crystal	space group	system	theory	donor ionization energy [eV]	acceptor energy level E<sub>A</sub> measured from the top of the valence band [eV]	deepest defect level measured from the nearest band edge [eV]
pyrochlore Sc<sub>2</sub>Ge<sub>2</sub>O<sub>7</sub>	-	F interstitial defect	r2SCAN, against HSE06's band edges	3.81	1.79	1.79
ordered Sb<sub>2</sub>Se<sub>0.75</sub>S<sub>2.25</sub>	P-1	Na interstitial defect	r2SCAN+rVV10, against HSE06's band edges	0.36	1.32	0.36